{"compound": "NiScGaO₄", "space_group": "#74", "system": "at a temperature of 300 K", "method": "r2SCAN+U", "a-axis lattice thermal conductivity [W/mK]": 29, "b-direction phonon thermal conductivity k_ph [W/mK]": 30, "lattice thermal conductivity κ_l in the c direction [W/mK]": 27}